| compound | space group | functional | result |
|---|---|---|---|
| Al1 Au4 Mg1 Sc2 | No. 166 | r2SCAN | nearest neighbours (Au–Al) 2.78 Å; nearest neighbours (Sc–Au) 2.84 Å; nearest neighbours (Mg–Au) 2.87 Å |
| Cl4 O1 Ru1 Tl1 | No. 12 | r2SCAN+rVV10 | nearest neighbours (Ru–O) 1.84 Å; nearest neighbours (Ru–Cl) 2.35 Å; nearest neighbours (Tl–Cl) 3.05 Å |
| Pm2 S6 Tl2 U1 | No. 12 | r2SCAN+rVV10 | nearest neighbours (U–S) 2.71 Å; nearest neighbours (Pm–S) 2.80 Å; nearest neighbours (Tl–S) 3.21 Å |
| Ba1 Cr2 O8 Pa1 | No. 2 | r2SCAN+U | nearest neighbours (Cr–O) 1.61 Å; nearest neighbours (Pa–O) 2.09 Å; nearest neighbours (Ba–O) 2.79 Å |
| Dy2 Pm1 Se6 Tl3 | No. 12 | r2SCAN+rVV10 | nearest neighbours (Dy–Se) 2.86 Å; nearest neighbours (Pm–Se) 2.93 Å; nearest neighbours (Tl–Se) 3.26 Å |
| Cl1 Mn1 O3 Sr2 | No. 129 | r2SCAN | nearest neighbours (Mn–O) 1.96 Å; nearest neighbours (Sr–O) 2.45 Å; nearest neighbours (Sr–Cl) 2.99 Å |
| C11H17F3N2O2 | P-1 | r2SCAN+rVV10 | nearest neighbours (H–O) 1.01 Å; nearest neighbours (H–N) 1.02 Å; nearest neighbours (C–H) 1.08 Å; nearest neighbours (C–O) 1.25 Å; nearest neighbours (C–N) 1.33 Å; nearest neighbours (C–F) 1.34 Å |
| Mo1 O6 Sr2 Zn1 | No. 14 | r2SCAN | nearest neighbours (Mo–O) 1.92 Å; nearest neighbours (Zn–O) 2.08 Å; nearest neighbours (Sr–O) 2.53 Å |
| F6 Mg1 Rb4 | No. 167 | r2SCAN | nearest neighbours (Mg–F) 2.03 Å; nearest neighbours (Rb–F) 2.70 Å |
| Cu14GeSi | Amm2 | r2SCAN | nearest neighbours (Cu–Cu) 2.51 Å; nearest neighbours (Cu–Si) 2.52 Å; nearest neighbours (Cu–Ge) 2.55 Å |
| N3 S1 Zr4 | No. 194 | r2SCAN | nearest neighbours (Zr–N) 2.27 Å; nearest neighbours (Zr–S) 2.64 Å |
| Bi1 P1 Zr2 | No. 160 | r2SCAN | nearest neighbours (Zr–P) 2.59 Å; nearest neighbours (Zr–Bi) 3.03 Å |
| Ba8FeNb6O24 | C2/m | r2SCAN+U | nearest neighbours (Nb–O) 1.84 Å; nearest neighbours (Fe–O) 2.13 Å; nearest neighbours (Ba–O) 2.71 Å |
| ordered Ba0.5Sr1.5Ge | No. 26 | r2SCAN | nearest neighbours (Sr–Ge) 3.17 Å; nearest neighbours (Ba–Ge) 3.36 Å |
| B1 Ge2 La1 Ru2 | No. 123 | r2SCAN | nearest neighbours (Ru–B) 2.09 Å; nearest neighbours (Ge–Ge) 2.56 Å; nearest neighbours (La–B) 2.81 Å |
| Ga3 Nb1 Sc4 | No. 140 | r2SCAN | nearest neighbours (Ga–Ga) 2.62 Å; nearest neighbours (Nb–Nb) 2.62 Å; nearest neighbours (Nb–Ga) 2.77 Å; nearest neighbours (Sc–Ga) 2.87 Å |
| ordered Zr0.25Ti0.75N | No. 65 | r2SCAN | nearest neighbours (Ti–N) 2.11 Å; nearest neighbours (Zr–N) 2.22 Å |
| Ac1 F1 O2 Pb1 | No. 11 | r2SCAN | nearest neighbours (Pb–O) 2.32 Å; nearest neighbours (Ac–O) 2.47 Å; nearest neighbours (Ac–F) 2.61 Å |
| Ce2Fe2O5S2 | I4/mmm | r2SCAN | nearest neighbours (Fe–O) 1.76 Å; nearest neighbours (Ce–O) 2.33 Å; nearest neighbours (Ce–S) 2.93 Å |
| CsTlPdF6 | Imma | r2SCAN | nearest neighbours (Pd–F) 1.95 Å; nearest neighbours (Tl–F) 2.28 Å; nearest neighbours (Cs–F) 3.11 Å |
| In1 Ru2 Y5 | No. 140 | r2SCAN | nearest neighbours (Y–Ru) 2.83 Å; nearest neighbours (Y–In) 3.31 Å |
| Al1 La1 Pd1 Pt1 | No. 187 | r2SCAN | nearest neighbours (Pt–Al) 2.58 Å; nearest neighbours (Pd–Al) 2.65 Å; nearest neighbours (La–Pt) 3.09 Å |
| P1 Pd1 Y1 | No. 194 | r2SCAN | nearest neighbours (Pd–P) 2.40 Å; nearest neighbours (Y–P) 3.00 Å; nearest neighbours (Y–Pd) 3.00 Å |
| Mn3 O8 Tl1 | No. 12 | r2SCAN+U | nearest neighbours (Mn–O) 1.61 Å; nearest neighbours (Tl–O) 2.81 Å |